Simulation summary

Within r2SCAN+U, Na2CaVO(PO4)2 (space group Pnma) is found to have a mean phonon frequency (Na) of 202 cm-1, a mean phonon frequency (Ca) of 204 cm-1, a mean phonon frequency (V) of 325 cm-1, a mean phonon frequency (P) of 645 cm-1 and a mean phonon frequency (O) of 500 cm-1.
AgNi(SO4)2 (space group P-1) was studied in r2SCAN+U, where its mean phonon frequency (Ag) equals 107 cm-1, its mean phonon frequency (Ni) equals 207 cm-1, its mean phonon frequency (S) equals 658 cm-1 and its mean phonon frequency (O) equals 509 cm-1.
Within DFT-r2SCAN, SrY2O4 (space group Pnma) is found to have a mean phonon frequency (Sr) of 138 cm-1, a mean phonon frequency (Y) of 196 cm-1 and a mean phonon frequency (O) of 370 cm-1.
Within DFT-r2SCAN, Fe2C2N3H3F5 (space group C2/c) is found to have a mean phonon frequency (Fe) of 242 cm-1, a mean phonon frequency (C) of 893 cm-1, a mean phonon frequency (N) of 740 cm-1, a mean phonon frequency (H) of 1686 cm-1 and a mean phonon frequency (F) of 260 cm-1.
Within DFT-r2SCAN, Ag5BS4 (space group Pmmn) is found to have a mean phonon frequency of 200 cm-1, a Debye temperature of the mean phonon frequency of 383 K, a widest phonon gap of 190 cm-1, a zero point energy of 37.1 meV/atom and an isochoric specific heat at 298 K of 0.329 J/(g K).
CrSiF6·4H2O (space group P2_1/c) was studied in r2SCAN+U+rVV10, where its mean phonon frequency (Cr) equals 225 cm-1, its mean phonon frequency (H) equals 1696 cm-1, its mean phonon frequency (Si) equals 557 cm-1, its mean phonon frequency (O) equals 431 cm-1 and its mean phonon frequency (F) equals 341 cm-1.
Within DFT-r2SCAN, Y6Pt13Ga4 (space group Im-3m) is found to have a mean phonon frequency (Y) of 135 cm-1, a mean phonon frequency (Pt) of 106 cm-1 and a mean phonon frequency (Ga) of 170 cm-1.
Within DFT-r2SCAN, Cr2(CN2)3 (space group R-3c) is found to have a mean phonon frequency (Cr) of 288 cm-1, a mean phonon frequency (C) of 867 cm-1 and a mean phonon frequency (N) of 626 cm-1.